Calculated properties

formula & symmetry & theory & remark & result \\
\hline
BiRhO3 & Pnma & r²SCAN + spin-orbit coupling & The undoped crystal's own electrons and holes change the coefficient by 10 μV/K or more up to 10¹⁹ per cm³ at 600 K and up to 10²⁰ at 900 K, and the second set's often at heavier doping and lower temperature too. Those values, of which some even have their sign reversed, hang on the gap, and on giving electrons and holes the same relaxation time. r2SCAN usually makes a gap too narrow. HSE06 gives these bands a gap of 1.65 eV & intrinsic Saa(300 K) -231 μV K⁻¹; intrinsic Saa(600 K) -176 μV K⁻¹; intrinsic Saa(900 K) -157 μV K⁻¹; Seebeck coefficient Sb of the undoped material at 300 K 540 μV K⁻¹; Seebeck coefficient Sb of the undoped material at 600 K 260 μV K⁻¹; Seebeck coefficient Sb of the undoped material at 900 K 117 μV K⁻¹ \\
CuNbO3 & P21/c & r²SCAN + spin-orbit coupling & The undoped crystal's own electrons and holes change the coefficient by 10 μV/K or more up to 10¹⁸ per cm³ at 600 K and up to 10²⁰ at 900 K, and the second set's often at heavier doping and lower temperature too. Those values, of which some even have their sign reversed, hang on the gap, and on giving electrons and holes the same relaxation time. r2SCAN usually makes a gap too narrow. HSE06 gives these bands a gap of 1.80 eV & thermoelectric power of the undoped crystal at 600 K -500 μV K⁻¹; thermoelectric power of the undoped crystal at 900 K -429 μV K⁻¹ \\